DFT results

Electrons in Sr2Zr3O8 (C2/m) was studied in r2SCAN + spin-orbit coupling, where its thermoelectric power (TEP) at 600 K with doping of 1e+18 per cubic centimetre equals -649 uV/K, its thermoelectric power (TEP) at 600 K with doping of 1e+19 per cubic centimetre equals -451 uV/K, its thermoelectric power (TEP) at 600 K with doping of 1e+20 per cubic centimetre equals -259 uV/K and its thermoelectric power (TEP) at 600 K with doping of 1e+21 per cubic centimetre equals -106 uV/K.
MgSnAsP (I2_12_12_1, no. 24) was studied in HSE, where its theoretical smallest valence-to-conduction band separation at the same k-point equals 1.72 eV, its theoretical SOC-corrected band gap equals 1.66 eV and its theoretical smallest same-k valence-to-conduction gap with SOC equals 1.66 eV.
ScNbGa (P4/nmm, no. 129) was studied in r²SCAN, where its perceptual lightness L* equals 79, its redness (a*) equals -2, its CIELAB b* (+ yellow, − blue) equals 4 and its chroma C* equals 5.
Within r²SCAN, GaSb3(PO4)6 (R3) is found to have a powder SHG coefficient of 0.10 pm/V, a maximum SHG coefficient d for parallel pump and harmonic polarizations of 0.12 pm/V and a Miller's ratio of 0.017 pm/V.
Cs2BaGe2Te4 (C2/m, no. 12) was studied in MACE-MPA-0+D3(BJ) (machine-learned potential), where its volume per atom equals 38.6 Å^3/atom.
RbCr5Te8 (C2/m, no. 12) was studied in r2SCAN+rVV10, where its spontaneous magnetization equals 0.46 T and its DOS spin polarization at E_F equals 98 %.
A neutral Fe vacancy in NaFeO2 (P41212) (Fe-rich) was studied in r2SCAN+U, where its variation of the total magnetic moment equals 2 μ_B.
the (141) Ni7Ge4 surface (Imm2, no. 44) (top layer NiGe, then NiGe2 and, on the other side, top layer NiGe, then 4 Ni) was studied in r²SCAN, where its mean specific surface energy equals 1.61 J m⁻² and its mean tensile surface stress τ (in-plane average) equals 1.9 N/m.
Within r²SCAN, Ag4Zn2Sn (I4/mmm, no. 139) is found to have a C11 of 100 GPa, a C12 of 90.4 GPa, a C13 of 64.8 GPa, a C33 of 141 GPa, a C44 of 9.0 GPa and a C66 of 15.4 GPa.
C6H2B2Br2Se4 (P-1) (on the lattice of C6H2B2Cl2Se4) was studied in r2SCAN+D3(BJ), where its avg. NN distance r_NN equals 1.565 Å and its average distance from the Br site to its first coordination shell equals 1.894 Å.
Within r²SCAN, Nb4SiBi2 (I4/mcm) is found to have a heat of formation of -0.32 eV atom⁻¹.
Pd4Pt5Cu (P4/mmm, no. 123) was studied in r²SCAN, where its EFG tensor eigenvalue V_zz for Cu equals -0.71 ×10²¹ V/m², its asymmetry parameter η of the Cu EFG tensor equals 0.00, its abs(C_Q) for Cu equals 3.80 MHz and its highest ν_NQR(Cu) equals 1.90 MHz.
the (11-20) 2H delafossite CuCrO2 surface (top layer CuCrO2, then CuCrO2) was studied in r2SCAN+U, where its γ_surf equals 1.57 J m⁻².
Sr3Al2MoO9 (P-3m1, no. 164) (absolute temperature 600 K) was studied in r²SCAN, where its lattice contribution to the thermal conductivity parallel to a equals 4.5 W m⁻¹ K⁻¹, its phonon thermal conductivity along b equals 4.5 W m⁻¹ K⁻¹ and its κ_ph ∥ c equals 4.5 W m⁻¹ K⁻¹.
ScHfAu2 (Fm-3m, no. 225) was studied in GGA-PBEsol, where its softest optical mode frequency at q = 0 (negative if unstable) equals 46.17 1/cm.
CrNi2Rh (P4/mmm) was studied in r²SCAN, where its hyperbolic bandwidth equals 0.00 eV and its mean imaginary dielectric constant ε₂ due to interband transitions at wavelengths of 800 to 2500 nm equals 43.
Within r2SCAN+D3(BJ), La2InSbTe6 (Cm, no. 8) is found to have a theoretical band-gap energy of 0.70 eV.
CaSnI4 (C2/m, no. 12) was studied in r2SCAN+rVV10, where its mean I-site bond distance (CN = 3) equals 3.156 Å.
Within r²SCAN, Ca2La2PdPt2 (C2/m, no. 12) is found to have a number of electrons in occupied 5d states per Pt atom of 9.2 and an occupied Pt 5d band center relative to the Fermi level of -3.19 eV.
Within HSE, the (001) WPt2 surface (Cmcm, no. 63) (11.3 Å thick film) is found to have a work function of 5.44 eV.
NpAsSe (P2_1/m, no. 11) was studied in r²SCAN, where its bulk modulus K equals 68 GPa.
Within r²SCAN, CuGaTiSe3 (Cmcm, no. 63) is found to have an absorption cross section per unit volume of a small sphere in water from 400 to 700 nm of 14 μm²/μm³ and an absorption cross section per unit volume of a small sphere in water from 700 to 1350 nm of 3.9 μm²/μm³.
YZrTe3 (C2/m, no. 12) was studied in r2SCAN+rVV10, where its PDOS(E_F) of yttrium 4d orbitals per eV per atom of Y equals 0.49, its PDOS(E_F) of zirconium 4d orbitals per eV per atom of Zr equals 1.51, its PDOS(E_F) of tellurium 5s orbitals per eV per atom of Te equals 0.002 and its PDOS(E_F) of tellurium 5p orbitals per eV per atom of Te equals 0.12.
Rb2LiFeF6 (Fm-3m, no. 225) was studied in r2SCAN+U, where its Bader partial charge averaged over Rb sites equals 0.90 e, its Bader partial charge averaged over Li sites equals 0.93 e, its Bader partial charge averaged over Fe sites equals 2.12 e and its Bader partial charge averaged over F sites equals -0.81 e.